First-principles data

Q: What does PET-OMat-S (machine-learned potential) give for Ba<sub>4</sub>CdSn<sub>8</sub>TlZn<sub>6</sub> (I-42m) (remark: without LO-TO splitting)?
A: The highest zone-center phonon frequency is 171 cm⁻¹.

Q: What does HSE06 give for B<sub>2</sub>BaS<sub>4</sub> (Cc)?
A: The theoretical band gap is 3.68 eV.

Task: estimate the r2SCAN result for ScMg2Pt2 (Pmmn).
Answer: width of hyperbolic range 0.00 eV and mean interband ε2 from 800 to 2500 nm 42

Task: estimate the r2SCAN result for Au<sub>2</sub>BaO<sub>4</sub> (I4<sub>1</sub>/a) (+2.4% uniaxial strain along [001], other dimensions held).
Answer: static dielectric constant 10.7

Task: estimate the HSE06 + SOC result for holes in RbSn2(PO4)3 (R-3) (remark: The holes are so heavy that they may hop rather than move in bands, which the calculation assumes).
Answer: Seebeck coefficient at 900 K (doping 1e+18 per cm³) 869 μV/K, Seebeck coefficient at 900 K (doping 1e+19 per cm³) 671 μV/K, Seebeck coefficient at 900 K (doping 1e+20 per cm³) 473 μV/K and Seebeck coefficient at 900 K (doping 1e+21 per cm³) 275 μV/K

Q: What does GAM give for PSiV (P4/nmm)?
A: The lowest optical phonon at the zone centre (negative if imaginary) is 157.5 cm⁻¹.

Q: What does r2SCAN give for the (001) surface of Ba2Ca3Mg2 (Cmmm) (ending in CaMg2 over Ba2Ca2)?
A: The work function is 3.13 eV.

Task: estimate the r2SCAN+rVV10 result for glassy Al-Si-O-N (cation ratio Al:Si = 50:50, N/(N+O) = 0.5) (remark: a learned potential made the glass; this method failed its lab check; its conductivities tend to be low).
Answer: Allen-Feldman thermal conductivity (600 K) 1.69 W/(m K)

Task: estimate the r2SCAN result for ordered K<sub>0.75</sub>Na<sub>0.25</sub>TaO<sub>3</sub> (R3m).
Answer: bulk modulus 189 GPa

Task: estimate the MACE-MPA-0+D3(BJ) (machine-learned potential) result for the neutral point defect Y<sub>i</sub> in N<sub>2</sub>ScY (C2/m) (32-atom cell, from the pure elements).
Answer: formation energy 6.65 eV

Q: What does r2SCAN give for Ge<sub>2</sub>Ni<sub>2</sub>Tb (I4/mmm)?
A: The elastic constant (C11) is 220 GPa, the elastic constant (C12) is 68.1 GPa, the elastic constant (C13) is 100 GPa, the elastic constant (C33) is 199 GPa, the elastic constant (C44) is 58.4 GPa and the elastic constant (C66) is 42.2 GPa.

Q: What does r2SCAN+rVV10 with HSE06 band edges give for interstitial Ag in YAgTe2 (P-421m)?
A: The transition level above valence band (+1/0) is 1.43 eV and the transition level below conduction band (+1/0) is 0.02 eV.

Q: What does LDA give for CaCd3F4Cl4 (Pm) (remark: doubtful: it includes the strain energy of another functional's geometry)?
A: The energy of mixing from CdFCl and CaFCl in the R-3m structure is -4.074 meV/atom.

Q: What does r2SCAN give for NaCaGeO3(OH) (P21)?
A: The distance to the next valence band is 0.00 eV.

Q: What does r2SCAN-L give for the (11-20) face of ordered Sn<sub>0.2</sub>Ge<sub>0.8</sub>S<sub>0.4</sub>Se<sub>0.6</sub> (R3m) (7.8 Å film) (remark: doubtful: it includes the strain energy of another functional's geometry)?
A: The surface energy is 0.10 J/m².

Task: estimate the LDA result for AlCuRu<sub>2</sub> (Pmmm).
Answer: density of states within about 0.2 eV of the Fermi level 1.297 states/eV per atom and mean Fermi velocity 3.395 10⁵ m/s